Simulation summary

BaMg3Ga2 (C2/m) by DFT-r2SCAN → spectral width of the hyperbolic regime 0.00 eV, average interband ε₂ between 800 and 2500 nm 30
Ag1 In5 Sc2 (Pbam, no. 55) by DFT-r2SCAN → spectral width of the hyperbolic regime 0.00 eV, average interband ε₂ between 800 and 2500 nm 39
Ag2 Ba1 Mg1 (R-3m, no. 166) by DFT-r2SCAN → spectral width of the hyperbolic regime 0.00 eV, average interband ε₂ between 800 and 2500 nm 24
Ag1 Cu3 Se3 (R-3, no. 148) by DFT-r2SCAN → spectral width of the hyperbolic regime 0.00 eV, average interband ε₂ between 800 and 2500 nm 14